Computed values

Sr2Au2Bi in Cmmm | r2SCAN+rVV10 | C44: 16.7 GPa | C55: 25.0 GPa | C66: 23.8 GPa
C15H9N in Fdd2 | r2SCAN+rVV10 | C11: 12.6 GPa | C12: 7.6 GPa | C13: 5.5 GPa | C22: 20.8 GPa | C23: 0.9 GPa | C33: 120 GPa
C30H24N4 in P-1 | r2SCAN+rVV10 | C11: 16.4 GPa | C12: 9.4 GPa | C13: 5.1 GPa | C22: 15.8 GPa | C23: 5.1 GPa | C33: 28.6 GPa
Bi2MgMnO6 in P21/c | r2SCAN+U | C11: 281 GPa | C12: 108 GPa | C13: 110 GPa | C22: 133 GPa | C23: 49.0 GPa | C33: 235 GPa
Mg2ZrIr in F-43m | r²SCAN | C11: 150 GPa | C12: 99.7 GPa | C44: 50.9 GPa
HfNbO4 in Cmmm | r²SCAN | C11: 461 GPa | C12: 28.2 GPa | C13: 179 GPa | C22: 430 GPa | C23: 200 GPa | C33: 375 GPa
CaAl2Si6O16 in P1 | r²SCAN | C44: 26.3 GPa | C55: 33.2 GPa | C66: 29.7 GPa | C14: -6.5 GPa | C15: -1.5 GPa | C16: -9.5 GPa
Lu3Y5O12 in P1 | r²SCAN | C24: -0.1 GPa | C25: -0.2 GPa | C26: -8.3 GPa | C34: -0.6 GPa | C35: -0.6 GPa | C36: 9.6 GPa
Sr6AlSb2 in P-62m | r2SCAN+rVV10 | C11: 46.7 GPa | C12: 28.9 GPa | C13: 16.0 GPa | C33: 49.2 GPa | C44: 24.0 GPa
Cs2SrThSe4 in P2/m | r2SCAN+rVV10 | C44: 21.5 GPa | C55: 19.4 GPa | C66: 20.9 GPa | C15: -7.4 GPa | C25: 8.6 GPa | C35: -0.7 GPa
Sc4Pt2Zn in R-3m | r²SCAN | C11: 153 GPa | C12: 96.7 GPa | C13: 78.0 GPa | C33: 156 GPa | C44: 45.8 GPa | C14: 1.0 GPa
La2ScRhPd2Sn3 in Amm2 | r²SCAN | C44: 41.7 GPa | C55: 25.7 GPa | C66: 58.8 GPa
NaLa2RuO6 in P21/c | r²SCAN | C44: 66.5 GPa | C55: 54.1 GPa | C66: 64.7 GPa | C15: -1.9 GPa | C25: -11.6 GPa | C35: 12.2 GPa
MgRhAsO6 in P-31c | r²SCAN | C11: 340 GPa | C12: 134 GPa | C13: 74.9 GPa | C33: 163 GPa | C44: 63.0 GPa | C15: -3.0 GPa
NiMnCr2O6 in R3 | r2SCAN+U and HSE06 | C11: 382 GPa | C12: 156 GPa | C13: 150 GPa | C33: 344 GPa | C44: 134 GPa | C14: -5.1 GPa
PZO in R-3 | r2SCAN+rVV10 | C15: 6.3 GPa
CaPtGaAl2 in I4mm | r²SCAN | C11: 139 GPa | C12: 38.4 GPa | C13: 73.1 GPa | C33: 153 GPa | C44: 41.5 GPa | C66: 38.6 GPa
UTeO6 in P21/c | r²SCAN | C11: 99.6 GPa | C12: 40.2 GPa | C13: -50.0 GPa | C22: 127 GPa | C23: -6.1 GPa | C33: 222 GPa
Au5Zn2Al2 in C2/m | r²SCAN | C11: 140 GPa | C12: 105 GPa | C13: 104 GPa | C22: 173 GPa | C23: 84.0 GPa | C33: 187 GPa
La2NiIn8 in P4/mmm | r²SCAN | C11: 106 GPa | C12: 38.5 GPa | C13: 38.6 GPa | C33: 108 GPa | C44: 24.8 GPa | C66: 39.1 GPa
KHoBeF6 in P21/m | r²SCAN | C46: -3.9 GPa
Hf4IrAg in P4/mmm | r²SCAN | C11: 208 GPa | C12: 116 GPa | C13: 117 GPa | C33: 174 GPa | C44: 84.0 GPa | C66: 66.1 GPa
potassium strontium vanadate in P212121 | r²SCAN | C11: 112 GPa | C12: 32.2 GPa | C13: 42.1 GPa | C22: 117 GPa | C23: 38.1 GPa | C33: 119 GPa
MgIn6Sn2 in P-3m1 | r²SCAN (remark: elastically unstable) | C11: 53.4 GPa | C12: 53.5 GPa | C13: 28.7 GPa | C33: 31.8 GPa | C44: 5.1 GPa | C14: -5.3 GPa
NaTi2Cl6 in C2/m | r2SCAN+U | C44: 11.3 GPa | C55: 12.2 GPa | C66: 15.7 GPa | C15: -2.4 GPa | C25: 2.4 GPa | C35: 1.6 GPa
CoV(PO4)2 in P21/m | r2SCAN+U | C44: 49.3 GPa | C55: 46.5 GPa | C66: 42.0 GPa | C15: -12.5 GPa | C25: -0.6 GPa | C35: -27.5 GPa
manganese sesquioxide in R-3 | r2SCAN+U | C15: 4.8 GPa
YPd8Au2 in C2/m | r²SCAN | C44: 69.2 GPa | C55: 32.0 GPa | C66: 68.5 GPa | C15: -17.2 GPa | C25: -1.3 GPa | C35: 18.6 GPa
Sr3Ga2P4 in C2/c | r²SCAN | C11: 97.7 GPa | C12: 25.5 GPa | C13: 36.0 GPa | C22: 125 GPa | C23: 29.3 GPa | C33: 85.1 GPa
YScZn2Sn2 in P63/mmc | r²SCAN | C11: 153 GPa | C12: 55.4 GPa | C13: 46.0 GPa | C33: 85.9 GPa | C44: 57.5 GPa
La3CuO6 in P2/m | r²SCAN | C46: 2.2 GPa
arsenic oxytrifluoride in P1 | r2SCAN+rVV10 | C24: 0.4 GPa | C25: -1.0 GPa | C26: -0.9 GPa | C34: -1.2 GPa | C35: -2.2 GPa | C36: -1.4 GPa